Simulation summary

Formula, Symmetry, Case, Functional, Remark, Result, experiment
modderite (CoAs), -, -, DFT-r2SCAN, -, ΔHf -0.2 eV/atom, formation enthalpy -40.6 kJ/mol (298.15 K)
La6Al3Se14, P3, -, r2SCAN+rVV10, -, ρλ product along the least favorable axis 130 ×10⁻¹⁶ Ω m², -
C22H26N4O2S2, P-1, -, r2SCAN+rVV10, -, electron effective mass at 5° from the a axis 2.3 m_e; effective mass of electrons (19° from the normal to the a–c plane) 13 m_e, -
Y2PtSn2, C2/m, -, DFT-r2SCAN, -, number of electrons in occupied 4d states per Y atom 2.1; occupied Y 4d band center relative to the Fermi level -2.37 eV; number of electrons in occupied 5d states per Pt atom 9.0; occupied Pt 5d band center relative to the Fermi level -3.78 eV; number of electrons in occupied 5s states per Sn atom 1.3; occupied Sn 5s band center relative to the Fermi level -8.00 eV, -
Ga4Al2SbAs5, P3m1, -, "the study of doping limits (r2SCAN+rVV10, against HSE06's band edges)", -, p-type doping limit above the VBM -1.21 eV; depth of the n-type pinning level below the bottom of the conduction band -0.32 eV, -
β-LaB5O9, -, -, DFT-r2SCAN, -, hole mass 5° off the a-axis 4.7 m_e; effective hole mass along a direction tilted 5° from the normal to the a–b plane 12 m_e; effective mass of holes in the b direction 14 m_e, -
CuPt-ordered InAlP2, R3m, at 1.5 GPa, DFT-r2SCAN, -, length of lattice vector a 3.993 angstrom; c lattice constant 19.61 angstrom; mass density 3.749 g/cm³; average nearest-neighbor distance ⟨dNN⟩ 2.396 angstrom; shortest Al–X distance (X in the first shell) 2.341 angstrom; largest Al–ligand distance in the first coordination shell 2.411 angstrom, -
Pr2Mn3Sb4S12, P-1, -, DFT-r2SCAN, 4f levels left out, E_above_hull 9 meV/atom; mass density 4.62 g/cm³; μ_net without 4f moments 0.00 μB per formula unit; formation energy per atom including spin-orbit coupling -1.019 eV/atom, -
BaGeAs2O8, C2/m, -, HSE06+BSE, -, binding energy of the first direct exciton 0.757 eV; excitation energy of the lowest-lying bright excitonic state 4.393 eV; n at 589 nm including e–h interaction 1.869, -
NiPO4, Pnma, at 300 K, r2SCAN+U, -, 50% thermal conductivity accumulation frequency at 100 nm grain size 95 cm^-1; 90% thermal conductivity accumulation frequency at 100 nm grain size 221 cm^-1, -
Mn4Fe2Pb3Ge3, Pmma, "SL with (m, n) = (2, 2)", DFT-r2SCAN, doubtful: it includes the strain energy of another functional's geometry, ΔHf 0.2 eV/atom, -
Sc6AgAl5, Cmmm, -, DFT-r2SCAN, -, unscreened plasma frequency 2.96 eV; Fermi velocity vF (rms) 3.51 ×10⁵ m/s; ρλ 21.0 ×10⁻¹⁶ Ω m²; smallest intraband plasma frequency 2.80 eV; plasma frequency along the direction where it is highest 3.13 eV; resistivity scaling figure of merit ρλ for the best axis 18.7 ×10⁻¹⁶ Ω m², -
alpha-quartz GeO2, -, B_{Ge} center, DFT-HSE06, -, net magnetic moment of the defect with charge 0 1 Bohr magnetons; net magnetic moment of the defect with charge -1 0 Bohr magnetons, -
CuZrTiO5, P212121, -, r2SCAN+U, -, calculated E_gap 2.2 eV, -
Sc3PtZn3Si2, P-62m, -, DFT-r2SCAN, -, CIE L* 75; colour parameter a* 4; yellowness (b*) -1; metric chroma C*ab 4, -
K3Nb(O2)4, I-42m, free holes, r2SCAN + SOC, "The holes are so heavy that they may hop rather than move in bands, which the calculation assumes", max. power factor/τ (T = 300 K) 11 ×10¹⁰ W/(m K² s); max. power factor/τ (T = 600 K) 12 ×10¹⁰ W/(m K² s); max. power factor/τ (T = 900 K) 11 ×10¹⁰ W/(m K² s), -